At the r2SCAN level, Ca5Pb3Zr8O24 in Pmc21 shows a net magnetic moment of 0.00 μB per formula unit. According to r2SCAN, monoclinic Sc8Sb4Te3 in C2/m has a net magnetic moment of 0.00 μB per formula unit. At the r2SCAN+rVV10 level, Sr3Ga2O6 in I4/mmm shows a net magnetic moment of 0.00 μB per formula unit. At the r2SCAN level, orthorhombic FeMn3 in Cmcm shows a net magnetic moment of 5.11 μB per formula unit.